Calculated properties

* hexagonal La₂O₃ in P-3m1, La 3d core level, reference: fcc lanthanum, in space group 225: r2SCAN initial-state contribution to the core-level shift -3.74 eV